Crystal & Symmetry & Functional & Result \\
\hline
NaGa3O2F6 & P-3m1 & r2SCAN & 2p-projected electron count per F site in the occupied bands 5.6; barycentre of the filled part of the F 2p band referenced to the valence band edge E$_{v}$ -2.91 eV \\
SrBaSi & Pnma & r2SCAN & 5p-projected electron count per Ba site in the occupied bands 6.0; barycentre of the filled part of the Ba 5p band referenced to the valence band edge E$_{v}$ -13.55 eV; 3p-projected electron count per Si site in the occupied bands 4.3; barycentre of the filled part of the Si 3p band referenced to the valence band edge E$_{v}$ -0.76 eV \\